{"compound": "PdRbCsH4", "space_group": "I-4m2, #119", "method": "HSE06+BSE", "energy of the lowest bright exciton [eV]": 2.652}